zirconium silicate [#119]; PET-MAD-S 1.6+D3(BJ) (machine-learned potential); unit cell volume 135.9 Å³; number of formula units Z 2
stannite Cu2HgSiTe4; r2SCAN meta-GGA; unit cell volume 448.1 Å³; number of atoms in the cell 16
InBNP [#156]; GGA-PBE; unit cell volume (4 atoms) 56.34 Å³
BaScAgS2Se [#63]; rev-vdW-DF2; unit cell volume (Z = 4) 576.6 Å³; volume per atom 24.02 Å³
In2GaAl3P6 [#8]; GFN1-xTB (tight binding); unit cell volume 552.9 Å³; number of atoms in the cell 24
rubidium tellurate [#139]; r2SCAN meta-GGA; unit cell volume (Z = 2) 225.5 Å³; volume per atom 16.11 Å³
BaCdSbBr [#12]; PET-MAD-S 1.6 (machine-learned potential) (remark: doubtful); unit cell volume 559.8 Å³; number of formula units Z 4
MgCu2In [#225]; PET-OMAD-S (machine-learned potential); unit cell volume 246.0 Å³; number of formula units Z 4
bismuth dioxide [#136]; r2SCAN meta-GGA; unit cell volume 92.45 Å³; number of atoms in the cell 6
ordered Sn0.25Si0.75 [#31]; r2SCAN meta-GGA; unit cell volume (8 atoms) 187.2 Å³
silver indium sulfide [#43]; r2SCAN meta-GGA; unit cell volume (Z = 8) 786.8 Å³
HfMoW2Si4 [#47]; HSE06 hybrid DFT; unit cell volume (Z = 1) 119.6 Å³
HgBeC4N4S4 [#82]; r2SCAN+SOC; unit cell volume 541.7 Å³; number of formula units Z 2
ZrHf3O8 [#65]; GGA-PBEsol; unit cell volume 300.9 Å³; number of formula units Z 2
Y2CuAl3 [Cm]; MACE-MPA-0 (machine-learned potential); unit cell volume (12 atoms) 245.4 Å³
Pt2Pd7 [#162]; EAM (force field); unit cell volume 131.7 Å³; number of formula units Z 1; volume per atom 14.64 Å³